r²SCAN predicts that the (10-10) surface of La3BeVS7 [P63] (ending in La over S, S and BeS) has a direction-averaged surface stress (tensile positive) of 0.4 N/m.
r²SCAN predicts that the (111) surface of orthorhombic Pt2NiGe (platinum nickel germanide) [Fmmm, orthorhombic] (Pt termination above PtGe) has a direction-averaged surface stress (tensile positive) of 3.9 N/m.
r²SCAN gives the (001) surface of Co2Pt3 [I4/mmm] (ending in Pt over Co) a direction-averaged surface stress (tensile positive) of 1.7 N/m.
r²SCAN predicts that the tetragonal Ag2O7P2Zn(001) surface [P4_2/mnm, tetragonal] (a half layer of Ag termination above 7 O) has a direction-averaged surface stress (tensile positive) of -0.1 N/m.
r2SCAN+rVV10 gives the (31-1) surface of monoclinic Cs2Li3I5 (cesium lithium iodide) [C2/m, monoclinic] (Li termination above Cs) a direction-averaged surface stress (tensile positive) of 0.0 N/m.
r²SCAN predicts that the (110) surface of cubic CaCu4In intermetallic [F-43m, cubic] (a half layer of Cu termination above CaCu2In) has a direction-averaged surface stress (tensile positive) of 0.7 N/m.
r²SCAN predicts that the Mo6Se8Tm Chevrel phase(01-12) surface (Se termination above Se and Mo) has a direction-averaged surface stress (tensile positive) of 0.9 N/m.
r²SCAN gives the (101) surface of tetragonal Sr2MgReO6 (strontium magnesium rhenium oxide) [I4/m, tetragonal] (a half layer of Mg termination above O) a direction-averaged surface stress (tensile positive) of -1.4 N/m.